DFT results

Formula	Case	Method	Transition level above valence band (+1/0) [eV]	Transition level above valence band (0/-1) [eV]
AlN	nearest-neighbor B_Al–Ca_Al pair	DFT-r2SCAN	0.06	1.02